## LiNbO3-type PbZnO3, at 600 K
r²SCAN results
phonon frequency at 50% of cumulative κ_lat (grain size 100 nm): 60 cm⁻¹
phonon frequency at 90% of cumulative κ_lat (grain size 100 nm): 273 cm⁻¹

## half-Heusler TmNiSb, at 600 K
r²SCAN results
phonon frequency at 50% of cumulative κ_lat (grain size 100 nm): 79 cm⁻¹
phonon frequency at 90% of cumulative κ_lat (grain size 100 nm): 148 cm⁻¹

## LaBiAl2O6 (Imm2, orthorhombic), at 300 K
r²SCAN results
phonon frequency at 50% of cumulative κ_lat (grain size 100 nm): 174 cm⁻¹
phonon frequency at 90% of cumulative κ_lat (grain size 100 nm): 465 cm⁻¹

## europium hydride chloride (P4/nmm, tetragonal), at 600 K
r²SCAN results
phonon frequency at 50% of cumulative κ_lat (grain size 100 nm): 64 cm⁻¹
phonon frequency at 90% of cumulative κ_lat (grain size 100 nm): 115 cm⁻¹

## Rb2NaRhH6 (P-3m1, trigonal), at 300 K
r²SCAN results
phonon frequency at 50% of cumulative κ_lat (grain size 100 nm): 50 cm⁻¹
phonon frequency at 90% of cumulative κ_lat (grain size 100 nm): 129 cm⁻¹

## InPO4 (Pnma), at 600 K
r²SCAN results
phonon frequency at 50% of cumulative κ_lat (grain size 100 nm): 77 cm⁻¹
phonon frequency at 90% of cumulative κ_lat (grain size 100 nm): 281 cm⁻¹

## yttrium oxide (R-3c, rhombohedral), at 300 K
r²SCAN results
phonon frequency at 50% of cumulative κ_lat (grain size 100 nm): 93 cm⁻¹
phonon frequency at 90% of cumulative κ_lat (grain size 100 nm): 217 cm⁻¹

## monoclinic Y2MoO6, at 300 K
r²SCAN results
phonon frequency at 50% of cumulative κ_lat (grain size 100 nm): 72 cm⁻¹
phonon frequency at 90% of cumulative κ_lat (grain size 100 nm): 251 cm⁻¹

## BiMgO2F (P4mm, tetragonal), at 600 K
r²SCAN+rVV10 results
phonon frequency at 50% of cumulative κ_lat (grain size 100 nm): 66 cm⁻¹
phonon frequency at 90% of cumulative κ_lat (grain size 100 nm): 433 cm⁻¹

## CuNbO3F (P-1, triclinic), at 300 K
r²SCAN results
phonon frequency at 50% of cumulative κ_lat (grain size 100 nm): 92 cm⁻¹
phonon frequency at 90% of cumulative κ_lat (grain size 100 nm): 319 cm⁻¹

## alpha-Zn3(PO4)2 (C2/c), at 300 K
r²SCAN results
phonon frequency at 50% of cumulative κ_lat (grain size 100 nm): 53 cm⁻¹
phonon frequency at 90% of cumulative κ_lat (grain size 100 nm): 145 cm⁻¹

## aluminum tantalate (I4_1md, tetragonal), at 600 K
r²SCAN results
phonon frequency at 50% of cumulative κ_lat (grain size 100 nm): 96 cm⁻¹
phonon frequency at 90% of cumulative κ_lat (grain size 100 nm): 312 cm⁻¹